First-principles data

- C6H9CdCl2N3S (P-1): r2SCAN+rVV10 H 1s orbital occupancy per atom 0.6, barycentre of the filled part of the H 1s band referenced to the valence band edge E$_v$ -5.17 eV, S 3p orbital occupancy per atom 4.4, barycentre of the filled part of the S 3p band referenced to the valence band edge E$_v$ -1.44 eV, Cl 3p orbital occupancy per atom 5.7, barycentre of the filled part of the Cl 3p band referenced to the valence band edge E$_v$ -1.26 eV
- Pd$_2$Ba$_3$Sb$_4$ (C2/m, monoclinic): r2SCAN+rVV10 Sb 5p orbital occupancy per atom 4.0, centroid of the occupied Sb 5p PDOS (E$_F$ = 0) -2.58 eV
- RuVZr (Imma, orthorhombic): r2SCAN meta-GGA Zr 4d orbital occupancy per atom 3.0, centroid of the occupied Zr 4d PDOS (E$_F$ = 0) -1.99 eV, V 3d orbital occupancy per atom 3.9, centroid of the occupied V 3d PDOS (E$_F$ = 0) -1.71 eV, Ru 4d orbital occupancy per atom 7.3, centroid of the occupied Ru 4d PDOS (E$_F$ = 0) -2.75 eV
- PdNiAs$_6$ (C2/m, monoclinic): r2SCAN meta-GGA As 4p orbital occupancy per atom 3.3, centroid of the occupied As 4p PDOS (E$_F$ = 0) -4.12 eV
- Tl$_3$HSe$_2$O$_8$ (C2/m, monoclinic): r2SCAN meta-GGA Tl 6s orbital occupancy per atom 1.9, barycentre of the filled part of the Tl 6s band referenced to the valence band edge E$_v$ -2.19 eV, Tl 6p orbital occupancy per atom 0.5, barycentre of the filled part of the Tl 6p band referenced to the valence band edge E$_v$ -3.02 eV, H 1s orbital occupancy per atom 0.4, barycentre of the filled part of the H 1s band referenced to the valence band edge E$_v$ -7.41 eV
- Bi2MgMnO6 (P21/c): r2SCAN+U Bi 6s orbital occupancy per atom 1.8, barycentre of the filled part of the Bi 6s band referenced to the valence band edge E$_v$ -8.67 eV, Bi 6p orbital occupancy per atom 1.3, barycentre of the filled part of the Bi 6p band referenced to the valence band edge E$_v$ -4.21 eV, Mn 3d orbital occupancy per atom 4.8, barycentre of the filled part of the Mn 3d band referenced to the valence band edge E$_v$ -4.47 eV
- C6H6Br2Cl2CuN4 (P21/c): r2SCAN+rVV10 Cu 3d orbital occupancy per atom 9.3, barycentre of the filled part of the Cu 3d band referenced to the valence band edge E$_v$ -2.18 eV, C 2p orbital occupancy per atom 2.7, barycentre of the filled part of the C 2p band referenced to the valence band edge E$_v$ -5.13 eV, N 2p orbital occupancy per atom 3.3, barycentre of the filled part of the N 2p band referenced to the valence band edge E$_v$ -5.75 eV
- Os$_3$IrK$_2$O$_{12}$ (C2, monoclinic): r2SCAN meta-GGA O 2p orbital occupancy per atom 4.8, centroid of the occupied O 2p PDOS (E$_F$ = 0) -4.38 eV
- Ga$_2$Pt$_4$La$_3$ (C2/m, monoclinic): r2SCAN meta-GGA Ga 4s orbital occupancy per atom 1.2, centroid of the occupied Ga 4s PDOS (E$_F$ = 0) -6.64 eV, Ga 4p orbital occupancy per atom 2.0, centroid of the occupied Ga 4p PDOS (E$_F$ = 0) -3.05 eV
- InTl$_3$At$_4$ (I4/mmm, tetragonal): r2SCAN+rVV10 In 5p orbital occupancy per atom 1.0, barycentre of the filled part of the In 5p band referenced to the valence band edge E$_v$ -3.48 eV, At 6p orbital occupancy per atom 5.1, barycentre of the filled part of the At 6p band referenced to the valence band edge E$_v$ -2.37 eV
- In$_2$Ba$_4$N (I4$_1$/amd, tetragonal): r2SCAN meta-GGA N 2p orbital occupancy per atom 4.7, centroid of the occupied N 2p PDOS (E$_F$ = 0) -1.58 eV
- La$_2$BaO$_4$ (C2/c, monoclinic): r2SCAN meta-GGA Ba 5p orbital occupancy per atom 5.9, barycentre of the filled part of the Ba 5p band referenced to the valence band edge E$_v$ -11.01 eV, La 5d orbital occupancy per atom 1.3, barycentre of the filled part of the La 5d band referenced to the valence band edge E$_v$ -1.64 eV, La 4f orbital occupancy per atom 0.2, barycentre of the filled part of the La 4f band referenced to the valence band edge E$_v$ -0.85 eV
- Am$_2$KCs$_2$Si$_4$O$_{14}$ (Cmmm, orthorhombic): r2SCAN meta-GGA Cs 5p orbital occupancy per atom 5.9, centroid of the occupied Cs 5p PDOS (E$_F$ = 0) -7.78 eV, K 3p orbital occupancy per atom 5.9, centroid of the occupied K 3p PDOS (E$_F$ = 0) -12.40 eV, Am 6d orbital occupancy per atom 1.4, centroid of the occupied Am 6d PDOS (E$_F$ = 0) -4.09 eV
- FrRbTl$_2$Cl$_8$ (I$\bar{4}$): r2SCAN+rVV10 Rb 4p orbital occupancy per atom 6.0, barycentre of the filled part of the Rb 4p band referenced to the valence band edge E$_v$ -8.14 eV, Tl 6s orbital occupancy per atom 1.0, barycentre of the filled part of the Tl 6s band referenced to the valence band edge E$_v$ -5.62 eV, Tl 6p orbital occupancy per atom 1.3, Cl 3p orbital occupancy per atom 5.5
- NbScAs (Pnma, orthorhombic): r2SCAN meta-GGA As 4p orbital occupancy per atom 3.8, centroid of the occupied As 4p PDOS (E$_F$ = 0) -3.96 eV
- Ca$_3$Li$_4$Ge$_2$N$_6$ (C2/m, monoclinic): r2SCAN meta-GGA Ge 4s orbital occupancy per atom 1.0, barycentre of the filled part of the Ge 4s band referenced to the valence band edge E$_v$ -10.15 eV, Ge 4p orbital occupancy per atom 1.2, barycentre of the filled part of the Ge 4p band referenced to the valence band edge E$_v$ -3.54 eV, N 2p orbital occupancy per atom 4.6, barycentre of the filled part of the N 2p band referenced to the valence band edge E$_v$ -1.82 eV